First-principles data

With r2SCAN, we obtain for ZnMn₄Fe₃N₈ (space group P-4m2, No. 115) a total magnetic moment of 0.00 μB per formula unit.
With r2SCAN, we obtain for ScPtAs (space group F-43m, No. 216) a total spin moment per formula unit of 0.00 μB.
Calculations on BiPdZr₈As₃Te₈ (space group R-3m, No. 166) with r2SCAN yield a magnetic moment of 0.00 μB per formula unit.
With r2SCANh, we obtain for PrNi5 (space group P6/mmm) (remark: 4f moments left out) a total magnetic moment of 2.22 μB per formula unit.
Calculations on Hf₆PtAl₂ (space group P-62m, No. 189) with r2SCAN yield a magnetic moment of 0.00 μB/formula unit.
Calculations on monoclinic GaAlO₃ with HSE06 yield a total magnetic moment of 0.00 μB/formula unit.
Calculations on Fe9AlGa2 (space group P-3m1) with HSE06 (remark: another spin order may be lower) yield a total spin moment of 25.42 μB/formula unit.
With r2SCAN, we obtain for Y₁₃Al₂ (space group P-1, No. 2) a magnetic moment of 0.00 μB/formula unit.